DFT results

AlB2-type holmium diboride; r2SCAN; electron-phonon coupling strength: 0.43; relative contribution of the three lowest phonon branches to λ: 46 %; superconducting T_c without 4f moments: 0.92 K; SC transition temperature including gap anisotropy in the absence of 4f moments: 1.1 K; McMillan T_c neglecting 4f magnetic moments: 1.2 K; T_c (Allen-Dynes, no 4f moments): 1.2 K
tetragonal Zr2Cu; r2SCAN; electron-phonon coupling strength: 0.49; relative contribution of the three lowest phonon branches to λ: 65 %; superconducting transition temperature: 0.59 K; superconducting critical temperature T_c (anisotropic calculation): 0.93 K; McMillan superconducting critical temperature: 0.72 K; Allen-Dynes superconducting critical temperature: 0.74 K; vs experiment: superconducting temperature 1 K
Hf2V3Ir (space group No. 166); PBEsol + spin-orbit coupling; electron-phonon coupling strength: 0.21; relative contribution of the three lowest phonon branches to λ: 14 %; superconducting transition temperature: 0.00 K; superconducting critical temperature T_c (anisotropic calculation): 0.00 K; electronic specific heat coefficient γ including electron-phonon enhancement: 8.6 mJ/(K² mol of formula units); DOS at E_F summed over both spin channels: 0.50 per eV per atom
Heusler Cu2ZrIn; r2SCAN; electron-phonon coupling strength: 0.32; relative contribution of the three lowest phonon branches to λ: 50 %; superconducting transition temperature: 0.00 K; superconducting critical temperature T_c (anisotropic calculation): 0.00 K; electronic specific heat coefficient γ including electron-phonon enhancement: 4.0 mJ/(K² mol of formula units); DOS at E_F summed over both spin channels: 0.32 per eV per atom
SrAu5 (space group No. 191); r2SCAN; electron-phonon coupling strength: 0.50; relative contribution of the three lowest phonon branches to λ: 45 %; superconducting transition temperature: 0.44 K; superconducting critical temperature T_c (anisotropic calculation): 0.48 K; McMillan superconducting critical temperature: 0.50 K; Allen-Dynes superconducting critical temperature: 0.51 K
Sr3Ir4Ga4 (space group No. 217); r2SCAN; electron-phonon coupling strength: 0.35; relative contribution of the three lowest phonon branches to λ: 18 %; superconducting transition temperature: 0.00 K; superconducting critical temperature T_c (anisotropic calculation): 0.00 K; electronic specific heat coefficient γ including electron-phonon enhancement: 15 mJ/(K² mol of formula units); DOS at E_F summed over both spin channels: 0.43 per eV per atom